Formula & Symmetry & Case & Method & Averaged surface energy E$_{surf}$ [J m⁻²] & Average isotropic surface stress (positive = tensile) [N/m] \\
\hline
Sr4V3O10 & I4/mmm & (101) surface, ending in O over VO, O, VO, O and Sr and, on the other side, ending in VO over O and Sr & r²SCAN & 1.24 & 1.6 \\
Yb$_{3}$Pd$_{2}$Ga$_{9}$ & Immm & (011) surface, YbGa termination above Pd and, on the other side, Ga termination above Ga and Yb & r²SCAN & 1.12 & 0.5 \\
Sr3FeRhO7 & I4mm & (101) surface, ending in O over RhO, O and Sr and, on the other side, ending in FeO over O and Sr & r²SCAN & 1.11 & 1.1 \\
ScTi$_{2}$N & Cmmm & (110) surface, Sc termination above Ti and, on the other side, Ti termination above N & r²SCAN & 1.99 & 0.9 \\